Calculated properties

Q: What does MACE-MPA-0 (machine-learned potential) give for Ta2IrGe2 [P4/mbm]?
A: The B0 is 188 GPa.

Q: What does r2SCAN+rVV10 give for SrCuSbSe3 [P2_1/m]?
A: The B0 is 49 GPa.

Task: estimate the PET-MAD-S 1.6 (machine-learned potential) result for Fr2KSbH2F4 [I4/mmm].
Answer: B0 27 GPa

Task: estimate the r2SCAN meta-GGA result for HfZr2Al [P4/mmm].
Answer: B0 106 GPa

Task: estimate the MACE-MPA-0 (machine-learned potential) result for IrCu2Al4 [Cmmm].
Answer: B0 150 GPa

Task: estimate the r2SCAN meta-GGA result for CrB-type HfNi.
Answer: B0 162 GPa

Q: What does r2SCAN meta-GGA give for La2Ti2O7 [P21]?
A: The B0 is 145 GPa.

Q: What does r2SCAN+rVV10 give for PbTe [P63/mmc]?
A: The B0 is 43 GPa.
In the lab, PbTe (cubic, Fm-3m) shows a bulk modulus of 41.3 GPa (from elastic constants).

Task: estimate the r2SCAN meta-GGA result for W3Mo4Cr [P4/mmm].
Answer: B0 263 GPa

Task: estimate the PET-OMAD-S (machine-learned potential) result for ScRhCuMg [F-43m].
Answer: B0 108 GPa

Task: estimate the r2SCAN meta-GGA result for Ba2MgAu3 [Pmmn].
Answer: B0 42 GPa

Q: What does r2SCAN+rVV10 give for CaB2C6 [Amm2]?
A: The B0 is 142 GPa.

Q: What does r2SCAN meta-GGA give for K2MgCr2O8·2H2O [P-1]?
A: The B0 is 42 GPa.

Q: What does r2SCAN+U give for HfV3O9 [Cc]?
A: The B0 is 37 GPa.

Q: What does GGA-PBEsol give for WMoRhAl9 [P312]?
A: The B0 is 144 GPa.

Q: What does HSE06 hybrid DFT give for LaBiCu2O4 [P-3m1] (on the lattice of LaYCu2O4)?
A: The B0 is 137 GPa.

Q: What does r2SCAN meta-GGA give for Sc4Mg3Zn [P4/mmm]?
A: The B0 is 56 GPa.

Q: What does GGA-PBEsol give for Ti3Zn2In [P4/mmm]?
A: The B0 is 118 GPa.

Q: What does r2SCAN meta-GGA give for ScHfSnC [P-6m2]?
A: The B0 is 122 GPa.

Task: estimate the r2SCAN meta-GGA result for ZrRhSn [P-62c].
Answer: B0 155 GPa

Q: What does r2SCAN meta-GGA give for Ti2Ni2GeSb [I-42d]?
A: The B0 is 148 GPa.

Q: What does PET-OMat-S (machine-learned potential) give for MgPb3Sn2Te6 [P3m1]?
A: The B0 is 39 GPa.

Q: What does r2SCAN meta-GGA give for HfZrCSe [P-3m1]?
A: The B0 is 163 GPa.

Task: estimate the r2SCAN meta-GGA result for LaCoAs [I4_1md] (lattice parameters set to LaPtAs values).
Answer: B0 65 GPa

Task: estimate the r2SCAN meta-GGA result for TlBaCu4Se4 [Cmmm].
Answer: B0 53 GPa

Q: What does r2SCAN+U give for Mn4O7 [P-1]?
A: The B0 is 177 GPa.

Q: What does r2SCAN+rVV10 give for RbY5Te14 [P2_1/m]?
A: The B0 is 27 GPa.

Task: estimate the r2SCAN meta-GGA result for RuZn6 [Fm-3m].
Answer: B0 121 GPa

Task: estimate the r2SCAN meta-GGA result for ordered BeSn0.5Ge0.5P2 [P-4m2].
Answer: B0 86 GPa

Q: What does HSE06 hybrid DFT give for ordered Mo2Si0.75Ge0.25 [P422]?
A: The B0 is 266 GPa.

Task: estimate the GGA-PBEsol result for La2PtCuP2 [P-6m2].
Answer: B0 114 GPa

Q: What does r2SCAN meta-GGA give for Al3MoC4 [R-3m] (lattice parameters set to Ti3MoC4 values)?
A: The B0 is 190 GPa.